intermetallic La3CoCu (No. 2) was studied in PBEsol+DMFT at 600 K with a fixed double counting, where its spectral weight on magnetic ions normalised to the total at the poorer edge of the DMFT energy gap, assigned 0 if there is no gap or a broad band sets it equals 0.00 % and its electronic heat capacity coefficient by DMFT equals 12.35 mJ/(mol K²).